Computed values

Measurements on CaO (Fm-3m) find a standard entropy of 39.75 J/(mol K). r²SCAN, harmonic predicts that rock-salt CaO (space group Fm-3m) has an ω_upper/ω_lower of the lowest phonon gap (r2SCAN, 1 if none) of 1, a ZPVE (r²SCAN) of 54.9 meV atom⁻¹ and a r2SCAN phonon entropy Sph(298 K) of 39.6 J/(mol K).

r2SCAN predicts that HfPdZn2 (space group F-43m) has an E_hull of 42 meV atom⁻¹, a cohesive energy of the solid of 3.79 eV/atom, a D(EF) of 0.37 per eV per atom, an unrenormalised electronic heat capacity coefficient of 3.48 mJ/(mol K²), a density of 10.94 g/cm3 and a formation energy E_f calculated with spin–orbit coupling (SOC) of -0.433 eV/atom.

PBEsol+DMFT gives Pd2Ag3 (space group R-3m) a Sommerfeld coefficient of 3.110 mJ/(mol K²).

r2SCAN gives Y5Rh2Pt2 (space group Cmce) an E_hull of 29 meV atom⁻¹, a cohesive energy of the solid of 5.76 eV/atom, a D(EF) of 0.51 per eV per atom, an unrenormalised electronic heat capacity coefficient of 10.89 mJ/(mol K²), a density of 8.42 g/cm3 and a formation energy E_f calculated with spin–orbit coupling (SOC) of -0.980 eV/atom.

r²SCAN, harmonic, at constant volume predicts that Nb2SnB3 (space group Cmmm) has a harmonic heat capacity CV at 298 K (r2SCAN) of 109.2 J/(mol K).

r²SCAN+rVV10 predicts that SrHfSb2 (space group R-3m) has an E_hull of 0.0 meV atom⁻¹, a cohesive energy of the solid of 4.48 eV/atom, a D(EF) of 0.17 per eV per atom, an unrenormalised electronic heat capacity coefficient of 1.60 mJ/(mol K²), a density of 7.14 g/cm3 and a formation energy E_f calculated with spin–orbit coupling (SOC) of -0.933 eV/atom.

r2SCAN gives Sc12Cu5In (space group Immm) an E_hull of 27 meV atom⁻¹, a cohesive energy of the solid of 4.12 eV/atom, a D(EF) of 0.71 per eV per atom, an unrenormalised electronic heat capacity coefficient of 30.1 mJ/(mol K²) and a density of 4.36 g/cm3.

r2SCAN gives Ni2S3 (space group R-3c) an E_hull of 94 meV atom⁻¹, a cohesive energy of the solid of 4.01 eV/atom, a D(EF) of 0.33 per eV per atom, an unrenormalised electronic heat capacity coefficient of 3.95 mJ/(mol K²) and a density of 4.77 g/cm3.

r²SCAN+rVV10 gives Cu2ZnGaTe4 (space group I-42m) an E_hull of 13 meV atom⁻¹, a cohesive energy of the solid of 3.17 eV/atom, a D(EF) of 0.45 per eV per atom, an unrenormalised electronic heat capacity coefficient of 8.48 mJ/(mol K²), a density of 6.05 g/cm3 and a formation energy E_f calculated with spin–orbit coupling (SOC) of -0.294 eV/atom.

PBEsol+DMFT predicts that the (100) surface of CuBiO3 (space group Pnma) (9.9 Å film) has a Sommerfeld coefficient of 7.485 mJ/(mol K²).

Measurements on Ge2SbTe4 (amorphous) find a density of 5.9 g/cm³ (film, X-ray reflectometry). r²SCAN+rVV10 gives Ge2SbTe4 (space group C2/m) an E_hull of 87 meV atom⁻¹, a cohesive energy of the solid of 3.00 eV/atom, a D(EF) of 0.36 per eV per atom, an unrenormalised electronic heat capacity coefficient of 5.95 mJ/(mol K²), a density of 6.12 g/cm3 and a formation energy E_f calculated with spin–orbit coupling (SOC) of -0.006 eV/atom.

r²SCAN+rVV10 gives Rb2Cu2CrTe4 (space group C2/m) an E_hull of 2 meV atom⁻¹, a cohesive energy of the solid of 3.26 eV/atom, a D(EF) of 0.28 per eV per atom, an unrenormalised electronic heat capacity coefficient of 5.94 mJ/(mol K²), a density of 5.67 g/cm3 and a formation energy E_f calculated with spin–orbit coupling (SOC) of -0.627 eV/atom.